First-principles data

TiGe₂(010)/LaB₆(111) interface by r²SCAN+rVV10 => work of separation 1.49 J/m2, shortest interfacial contact distance 2.07 angstrom, ΔΦ (TiGe₂ relative to LaB₆) 0.768 eV
celestine (SrSO₄) (No. 62) by r2SCAN => minimum S–O interatomic distance 1.46 angstrom, minimum Sr–O interatomic distance 2.52 angstrom
La4As3 (I-43d) by PBEsol => ωln 11.3 meV, clean-limit London penetration depth 116 nm, clean-limit coherence length 38 nm, spread of SC gap Δ(k) over the FS 18 %, λ⟨ω²⟩ 128 meV²
crystalline Nb₃W gate electrode on HfO₂, with 2 interfacial O atoms per nm² by r²SCAN with HSE06 band edges (remark: a learned potential made the glass; doubtful) => p-SBH 4.10 eV
Rb₃K₂AuBi₂ (No. 166) by r²SCAN+rVV10 => absolute value of eQV_zz/h at the bismuth nucleus 340 MHz, frequency of the uppermost Bi NQR line 56.6 MHz
Ca₂Ta₂O₇ (No. 63) by r2SCAN => incompressibility 150 GPa
CaNiCoO(PO₄)₂ (No. 6) by r²SCAN+U => energy above the convex hull 73 meV atom⁻¹, theoretical density 3.68 g/cm3
AlB₄N₅ (No. 119), at 10 GPa by r²SCAN50 => calculated direct gap Eg,dir 8.180 eV